DFT results

| Formula | Space group | Method | Unit-cell volume (4 atoms) [Å³] |
|---|---|---|---|
| TiRh2Zn | P4/mmm | PBEsol | 54.90 |